DFT results

[PBEsol] Zr₂Ir₆B (space group P4/mmm): electronic DOS in a window of about ±0.4 eV centered on the Fermi energy = 0.389 states/eV per atom
[HSE06] Li3PrPm2Te6 (space group C2/m) (remark: 4f levels left out): theoretical band gap Eg = 1.32 eV
[r2SCAN+D3(BJ)] MgHfAs₂ (space group R3m), substitutional Se on the As site (site 1 of 2), substitution level 1/32: electronic DOS in a window of about ±0.4 eV centered on the Fermi energy = 0.211 states/eV per atom
[r2SCAN] Zr₆CO (space group P3̄1c): mean Bader basin volume V_Bader of Zr = 20.6 Å³, mean Bader basin volume V_Bader of C = 14.7 Å³, mean Bader basin volume V_Bader of O = 10.7 Å³